Calculated properties

r2SCAN+U gives SrV<sub>3</sub>B<sub>4</sub>O<sub>12</sub> (P1, triclinic) an elastic constant (C44) of 59.7 GPa, an elastic constant (C55) of 53.9 GPa, an elastic constant (C66) of 61.7 GPa, an elastic constant (C14) of -13.8 GPa, an elastic constant (C15) of -24.3 GPa and an elastic constant (C16) of -16.5 GPa.
r2SCAN+rVV10 predicts that BiSr<sub>5</sub>As<sub>2</sub> (I4/mcm, tetragonal) has an elastic constant (C11) of 72.0 GPa, an elastic constant (C12) of 20.0 GPa, an elastic constant (C13) of 17.7 GPa, an elastic constant (C33) of 57.6 GPa, an elastic constant (C44) of 24.7 GPa and an elastic constant (C66) of 32.7 GPa.
r2SCAN meta-GGA gives Ga<sub>6</sub>MgCa (Pmm2, orthorhombic) an elastic constant (C11) of 104 GPa, an elastic constant (C12) of 49.3 GPa, an elastic constant (C13) of 36.0 GPa, an elastic constant (C22) of 86.8 GPa, an elastic constant (C23) of 26.0 GPa and an elastic constant (C33) of 86.6 GPa.
r2SCAN+rVV10 gives PaCsH<sub>2</sub>Cl<sub>8</sub> (P-1, triclinic) an elastic constant (C44) of 5.5 GPa, an elastic constant (C55) of 8.5 GPa, an elastic constant (C66) of 6.1 GPa, an elastic constant (C14) of -0.5 GPa, an elastic constant (C15) of -0.6 GPa and an elastic constant (C16) of -1.3 GPa.
r2SCAN+rVV10 predicts that Ag2GaSnTe4 (Fmm2) has an elastic constant (C11) of 47.2 GPa, an elastic constant (C12) of 34.9 GPa, an elastic constant (C13) of 29.2 GPa, an elastic constant (C22) of 73.5 GPa, an elastic constant (C23) of 45.9 GPa and an elastic constant (C33) of 46.3 GPa.
r2SCAN meta-GGA predicts that high-pressure Ama2 lithium borohydride has an elastic constant (C44) of 22.2 GPa, an elastic constant (C55) of 7.8 GPa and an elastic constant (C66) of 10.6 GPa.
r2SCAN meta-GGA gives ScY<sub>5</sub>P<sub>6</sub> (C2/m, monoclinic) an elastic constant (C44) of 76.0 GPa, an elastic constant (C55) of 75.7 GPa, an elastic constant (C66) of 63.4 GPa, an elastic constant (C15) of -17.2 GPa, an elastic constant (C25) of 16.9 GPa and an elastic constant (C35) of 0.0 GPa.
r2SCAN+rVV10 gives C12H8Ca2O6 (P21/c) an elastic constant (C11) of 121 GPa, an elastic constant (C12) of 24.8 GPa, an elastic constant (C13) of 34.6 GPa, an elastic constant (C22) of 49.4 GPa, an elastic constant (C23) of 27.8 GPa and an elastic constant (C33) of 60.1 GPa.
r2SCAN+rVV10 predicts that RbGeTaS5 (P-1) has an elastic constant (C11) of 91.2 GPa, an elastic constant (C12) of 6.0 GPa, an elastic constant (C13) of 14.4 GPa, an elastic constant (C22) of 31.1 GPa, an elastic constant (C23) of 19.9 GPa and an elastic constant (C33) of 50.7 GPa.
r2SCAN meta-GGA gives Ga<sub>4</sub>Ir<sub>5</sub>Mo (P4/mmm, tetragonal) an elastic constant (C11) of 459 GPa, an elastic constant (C12) of 131 GPa, an elastic constant (C13) of 219 GPa, an elastic constant (C33) of 311 GPa, an elastic constant (C44) of 105 GPa and an elastic constant (C66) of 93.6 GPa.
r2SCAN meta-GGA gives Ga<sub>3</sub>Co<sub>7</sub> (C2/m, monoclinic) an elastic constant (C46) of -27.1 GPa.
r2SCAN meta-GGA gives RhNi<sub>2</sub>MgC (P4/mmm, tetragonal) an elastic constant (C11) of 313 GPa, an elastic constant (C12) of 130 GPa, an elastic constant (C13) of 117 GPa, an elastic constant (C33) of 395 GPa, an elastic constant (C44) of 61.2 GPa and an elastic constant (C66) of 58.2 GPa.